DFT (PBEsol) predicts that 1T-LiTiS2 has a volume of the unit cell of 61.04 Å³ and a number of formula units Z of 1. DFT (PBEsol) predicts that TeSe7 (Pm-3m, #221) has a volume of the unit cell of 183.0 Å³ and a number of atoms in the cell of 8. r2SCAN+U predicts that CoF3 (C2/c, #15) has a volume of the unit cell of 192.2 Å³ and a number of atoms in the cell of 16. DFT (PBEsol) predicts that In5GaTe4 (C2/m, #12) has a volume of the unit cell of 574.9 Å³, a number of formula units Z of 2 and a volume per atom of 28.74 Å³. MACE-MPA-0 (machine-learned potential) gives Zr3Cu2AuGa3Sn3 (P-1, #2) a volume of the unit cell of 223.7 Å³, a number of formula units Z of 1 and a volume per atom of 18.64 Å³. DFT (PBEsol) predicts that Pd2PtCd2O8 (C2/m, #12) has a volume of the unit cell of 324.4 Å³ and a number of formula units Z of 2. DFT (r2SCAN) gives MgCdHgSe3 (P-4m2, #115) a volume of the unit cell (Z = 2) of 338.2 Å³. r2SCAN+SOC gives PdAuSb2 (P-3m1, #164) a volume of the unit cell of 88.47 Å³ and a number of formula units Z of 1. MACE-MPA-0 (machine-learned potential) gives Ag4In (R-3m, #166) a volume of the unit cell (hexagonal axes, 15 atoms) of 290.8 Å³ and a volume per atom of 19.39 Å³. hybrid DFT (HSE06) predicts that HfIrCu (Cmcm) has a volume of the unit cell of 194.2 Å³, a number of atoms in the cell of 12 and a volume per atom of 16.19 Å³. PBE+D3(BJ) predicts that SnZnO2 (Cm, #8) has a volume of the unit cell of 391.6 Å³ and a number of formula units Z of 6. PET-OMat-S (machine-learned potential) gives RbNaO (R-3m, #166) a volume of the unit cell (hexagonal axes) of 418.7 Å³ and a number of formula units Z of 6.